Computed values

| formula | symmetry | theory | result |
|---|---|---|---|
| SnSSe | Cm | PBE+D3(BJ) | volume of the unit cell 577.5 Å³; number of atoms in the cell 24; volume per atom 24.06 Å³ |
| La2PtIn8 | P4/mmm | DFT-r2SCAN | volume of the unit cell (Z = 1) 280.3 Å³ |
| Ba2SrSb2 | P-3m1 | DFT-PBEsol | unit cell volume 205.6 Å³; number of atoms in the cell 5 |
| tolbachite (copper dichloride) | - | SevenNet-0+D3(BJ) (machine-learned potential) | unit cell volume 128.9 Å³; number of atoms in the cell 6 |
| HfSbPS6 | P-1 | r2SCAN+rVV10 | unit cell volume 431.8 Å³; number of formula units Z 2; volume per atom 23.99 Å³ |
| CoPt | Pm-3m | DFT-PBE | conventional cell volume (Z = 1) 27.45 Å³ |
| WIr8Tl | I4/mmm | DFT-r2SCAN | cell volume V 649.6 Å³; number of formula units Z 4 |
| Cs2HgCdBr6 | P-3m1 | r2SCAN+rVV10 | volume of the conventional unit cell 339.3 Å³; number of formula units Z 1 |
| SrLa2Sn9 | P4/mmm | DFT-r2SCAN | conventional cell volume 334.4 Å³; number of atoms in the cell 12; volume per atom 27.87 Å³ |
| TiO2 (titanium(IV) oxide) | I-42d | rigid-ion Morse (force field) | cell volume (Z = 4) 279.3 Å³ |
| Ga2SeS | P-6m2 | PBE+D4 | unit cell volume 180.4 Å³; number of formula units Z 2; volume per atom 22.55 Å³ |
| YAgS2 | P-3m1 | DFT (LDA) | conventional cell volume (4 atoms) 78.91 Å³ |
| MoIrGe | Pnma | DFT-r2SCAN | unit cell volume (Z = 4) 180.7 Å³ |
| MnNi4Al3 | Im-3m | DFT-r2SCAN | unit cell volume 189.3 Å³; number of atoms in the cell 16; volume per atom 11.83 Å³ |
| TiTa2FeCoGeC3 | P4mm | DFT-r2SCAN | volume of the unit cell 102.0 Å³; number of formula units Z 1 |
| Ta3Ir4Al2Sb3 | P-43m | r2SCAN+rVV10 | cell volume (12 atoms) 228.6 Å³; volume per atom 19.05 Å³ |